NaH4WNS4 (space group I-4) | r2SCAN+D3(BJ) | unit-cell volume 403.2 Å³ | number of formula units Z 2
fluorite CdF2 (space group Fm-3m, cubic) | PBEsol | unit-cell volume 157.1 Å³ | number of formula units Z 4